formula	space group	functional	result
orthorhombic Zr2PtCuAl4 intermetallic	Amm2, no. 38	DFT (r2SCAN)	volume of the conventional unit cell 266.6 Å³; number of formula units Z 2
rhombohedral Hg5S4Se	R3m, no. 160	DFT (PBE)	volume of the conventional unit cell (hexagonal axes) 833.0 Å³; number of formula units Z 3
cubic Li2HgAl intermetallic	F-43m, no. 216	DFT (PBEsol)	volume of the conventional unit cell (16 atoms) 256.2 Å³
tetragonal barium cadmium oxide (BaCdO2)	P4/mmm, no. 123	MACE-MPA-0 (machine-learned potential)	volume of the conventional unit cell 72.01 Å³; number of atoms in the cell 4; volume per atom 18.00 Å³
hexagonal hafnium manganese arsenide (Hf6MnAs2)	P-62m, no. 189	DFT (PBEsol)	volume of the conventional unit cell (9 atoms) 164.9 Å³
monoclinic calcium aluminum chloride (CaAl2Cl8)	C2/c, no. 15	r2SCAN+rVV10	volume of the conventional unit cell (Z = 4) 1183 Å³
hexagonal calcium tungsten nitride (CaWN2)	P63/mmc, no. 194	DFT (r2SCAN)	volume of the conventional unit cell (Z = 2) 89.68 Å³
trigonal strontium lead telluride (SrPb5Te6)	P-31m, no. 162	hybrid DFT (HSE06)	volume of the conventional unit cell (12 atoms) 427.9 Å³
cubic gold niobium telluride (Au3NbTe4)	P-43m, no. 215	r2SCAN+rVV10	volume of the conventional unit cell (Z = 1) 239.3 Å³; volume per atom 29.91 Å³
rhombohedral LiGeBr3	R-3, no. 148	DFT (PBEsol)	volume of the conventional unit cell (hexagonal axes, 30 atoms) 776.1 Å³
cubic LiHfPtGa intermetallic	F-43m, no. 216	r2SCAN+rVV10	volume of the conventional unit cell (16 atoms) 244.2 Å³
Sc2S2Te	Immm	DFT (r2SCAN)	volume of the conventional unit cell (10 atoms) 251.8 Å³
monoclinic CrCs3Ge2O7	C2/c, no. 15	PBE+U	volume of the conventional unit cell (52 atoms) 1111 Å³
rhombohedral hafnium chloride (HfCl2)	R3m, no. 160	HSE06+D3	volume of the conventional unit cell (hexagonal axes) 188.2 Å³; number of formula units Z 3; volume per atom 20.91 Å³
rhombohedral sodium indium selenide (NaInSe2)	R-3m, no. 166	SevenNet-l3i5 (machine-learned potential)	volume of the conventional unit cell (hexagonal axes, 12 atoms) 297.4 Å³
monoclinic lanthanum vanadium telluride (La2VTe5)	P21/m, no. 11	r2SCAN+rVV10	volume of the conventional unit cell (Z = 2) 493.6 Å³
Fe3Co4Ge2	P-3m1	DFT (r2SCAN)	volume of the conventional unit cell 104.5 Å³; number of atoms in the cell 9
PbBiO2I	Cmcm	DFT (r2SCAN)	volume of the conventional unit cell (20 atoms) 457.2 Å³
hexagonal tin silicide (Sn3Si)	P-6m2, no. 187	GFN1-xTB (tight binding)	volume of the conventional unit cell 243.2 Å³; number of atoms in the cell 8
tetragonal Ir2LaGeSi	I4mm, no. 107	PET-OMat-S (machine-learned potential)	volume of the conventional unit cell 183.6 Å³; number of atoms in the cell 10
cubic indium bromide (InBr)	Fm-3m, no. 225	optB86b-vdW	volume of the conventional unit cell (8 atoms) 284.0 Å³; volume per atom 35.50 Å³
hexagonal AlSbO4	P63mc, no. 186	PET-OMat-S (machine-learned potential)	volume of the conventional unit cell 288.3 Å³; number of formula units Z 2
Cs2TeBr4I2	I4/mmm	PET-OMAD-S+D3(BJ) (machine-learned potential)	volume of the conventional unit cell 635.1 Å³; number of formula units Z 2; volume per atom 35.28 Å³
triclinic lutetium yttrium molybdenum oxide (LuY35Mo6O72)	P1, no. 1	DFT (r2SCAN)	volume of the conventional unit cell (114 atoms) 1533 Å³